Computed values

Compound, Space group, Functional, Result
hexagonal Cr5Si3B, "P63/mcm, no. 193", DFT (r2SCAN), crystallographic density D_x 5.93 g/cm³
orthorhombic RbCdAuS2, "Pcca, no. 54", r2SCAN+rVV10, centroid of the Rb-projected phonon DOS 68 cm⁻¹; centroid of the Cd-projected phonon DOS 93 cm⁻¹; centroid of the Au-projected phonon DOS 69 cm⁻¹; centroid of the S-projected phonon DOS 235 cm⁻¹